Calculated properties

SCAN predicts that CoAl7 in P2/m, monoclinic has a unit cell volume of 117.6 Å³, a number of atoms in the cell of 8 and a volume per atom of 14.70 Å³.
PBEsol predicts that Ba2Sr2AsBiO in Imm2, orthorhombic has a unit cell volume of 444.3 Å³ and a number of formula units Z of 2.
PBEsol gives Sc4TiVNi6 in C2/m a conventional cell volume (24 atoms) of 347.3 Å³.
LDA gives Zn2HgS2Se in Cm, monoclinic a volume of the unit cell of 256.0 Å³ and a number of atoms in the cell of 12.
r2SCAN gives Sc2Pt8As in P4/mmm a unit cell volume (Z = 1) of 177.1 Å³.
PBEsol gives Al4N3P in P3m1, trigonal a cell volume V (Z = 1) of 99.85 Å³.
rVV10 predicts that Cu2Sn3ZnO6 in P4mm, tetragonal has a cell volume V (12 atoms) of 185.3 Å³.
CHGNet 0.3.0 (machine-learned potential) predicts that Nb4Ir4Ga2BiSb in I-4 has a unit cell volume of 468.8 Å³ and a number of formula units Z of 2.
WC predicts that B2 MnPd in Pm-3m (remark: not the ground state) has a unit cell volume of 29.16 Å³ and a number of atoms in the cell of 2.
PBEsol predicts that elpasolite Rb2NaCrF6 has a cell volume V of 591.5 Å³ and a number of atoms in the cell of 40.
HSE06 gives Cd2Ru3O8 in C2/m, monoclinic (remark: doubtful) a unit cell volume (26 atoms) of 312.0 Å³ and a volume per atom of 12.00 Å³.
r2SCAN gives BaAuZn in C2/m, monoclinic a unit-cell volume of 328.9 Å³ and a number of formula units Z of 4.
r2SCAN+U predicts that MnCr2F8 in I-42m, tetragonal has a unit cell volume of 245.5 Å³ and a number of atoms in the cell of 22.
PBEsol gives In4AlSb5 in R3m a volume of the unit cell (hexagonal axes) of 1032 Å³ and a number of formula units Z of 3.
r2SCAN predicts that CdZnSiGeAs4 in I-4 has a unit cell volume of 372.2 Å³ and a number of formula units Z of 2.
PBEsol predicts that Hf3Zn in Pmm2, orthorhombic has a conventional cell volume of 78.55 Å³, a number of atoms in the cell of 4 and a volume per atom of 19.64 Å³.
r2SCAN+rVV10 predicts that Rb3Ca2F7 in I4/mmm, tetragonal has a cell volume of 441.8 Å³ and a number of atoms in the cell of 24.
MS-B86bl predicts that tetragonal ZrO2 has a unit cell volume of 69.32 Å³ and a number of formula units Z of 2.
r2SCAN gives SrSnO3 in Cmcm a cell volume V of 266.2 Å³ and a number of formula units Z of 4.
r2SCAN+rVV10 predicts that Sc4NiTe in Pnma, orthorhombic has a unit cell volume of 499.9 Å³ and a number of atoms in the cell of 24.
r2SCAN gives Na2Si2O5 in I-4c2, tetragonal a cell volume V (72 atoms) of 1139 Å³.
PBE predicts that Mg2Cd2HgSe5 in P3m1, trigonal has a conventional cell volume of 577.1 Å³, a number of formula units Z of 2 and a volume per atom of 28.86 Å³.
SevenNet-0 (machine-learned potential) predicts that Pd3Cu2In2 in R-3m, rhombohedral has a unit cell volume (hexagonal axes) of 345.5 Å³ and a number of formula units Z of 3.
PBEsol gives WMo2 in P-3m1 a volume of the unit cell of 95.30 Å³ and a number of atoms in the cell of 6.